Computed values

When C6H11I3N2 (P-1) is calculated with r2SCAN+rVV10 shifted to the HSE06 gap, the refractive index at long wavelengths is 2.18, the electronic permittivity is 4.77, the refractive index at 589 nm is 2.78, the birefringence at long wavelengths is 1.223, the birefringence at 589 nm is 2.431 and the onset of direct absorption at 1 per μm is 2.33 eV.

When LiNpO2(PO4) (P-1) is calculated with r2SCAN shifted to the HSE06 gap, the refractive index at long wavelengths is 1.76, the electronic permittivity is 3.09, the refractive index at 589 nm is 1.79, the birefringence at long wavelengths is 0.055, the birefringence at 589 nm is 0.051 and the Abbe number is 37.

When HoScS3 (Pnma) is calculated with r2SCAN shifted to the HSE06 gap, the refractive index at long wavelengths is 2.60, the electronic permittivity is 6.75, the refractive index at 589 nm is 2.79, the birefringence at long wavelengths is 0.067, the birefringence at 589 nm is 0.085 and the Abbe number is 10.

We ran r2SCAN+U shifted to the HSE06 gap on Li2CrSnF6 (P1) and found that its refractive index at long wavelengths is 1.61, its electronic permittivity is 2.59, its refractive index at 589 nm is 1.64, its birefringence at long wavelengths is 0.033, its birefringence at 589 nm is 0.039 and its Abbe number is 33.

We ran r2SCAN+rVV10 shifted to the HSE06 gap on Cs2IrCl4F2 (C2/m) and found that its refractive index at long wavelengths is 1.84, its electronic permittivity is 3.37, its refractive index at 589 nm is 1.77, its birefringence at long wavelengths is 0.157, its birefringence at 589 nm is 0.237 and its onset of direct absorption at 1 per μm is 1.76 eV.

In the lab, CdCO3 (R-3c) shows a refractive index of 1.851 (otavite, calcite type, at 589 nm, in the basal plane). When otavite (CdCO3) (R-3c) is calculated with r2SCAN shifted to the HSE06 gap, the refractive index at long wavelengths is 1.74, the electronic permittivity is 3.04, the refractive index at 589 nm is 1.76, the birefringence at long wavelengths is 0.192, the birefringence at 589 nm is 0.204 and the Abbe number is 53.

When RbAuGeS3 (C2/m) is calculated with r2SCAN+rVV10 shifted to the HSE06 gap, the refractive index at long wavelengths is 2.20, the electronic permittivity is 4.84, the refractive index at 589 nm is 2.31, the birefringence at long wavelengths is 0.222, the birefringence at 589 nm is 0.254 and the onset of direct absorption at 1 per μm is 2.85 eV.

When Cs3KMn2Cl8 (P-3m1) is calculated with r2SCAN+U+rVV10 shifted to the HSE06 gap, the refractive index at long wavelengths is 1.62, the electronic permittivity is 2.61, the refractive index at 589 nm is 1.64, the birefringence at long wavelengths is 0.035, the birefringence at 589 nm is 0.038 and the Abbe number is 45.

When K2MnV2O7 (P-42_1m) is calculated with r2SCAN+U shifted to the HSE06 gap, the refractive index at long wavelengths is 1.82, the electronic permittivity is 3.31, the refractive index at 589 nm is 1.87, the birefringence at long wavelengths is 0.008, the birefringence at 589 nm is 0.028 and the Abbe number is 20.

We ran r2SCAN shifted to the HSE06 gap on SrYAgS3 (P21/m) and found that its refractive index at long wavelengths is 2.37, its electronic permittivity is 5.61, its refractive index at 589 nm is 2.51, its birefringence at long wavelengths is 0.025, its birefringence at 589 nm is 0.035 and its onset of direct absorption at 1 per μm is 2.57 eV.

We ran r2SCAN+rVV10 shifted to the HSE06 gap on USnF6 (P2/c) and found that its refractive index at long wavelengths is 1.68, its electronic permittivity is 2.82, its refractive index at 589 nm is 1.70, its birefringence at long wavelengths is 0.049, its birefringence at 589 nm is 0.056 and its Abbe number is 41.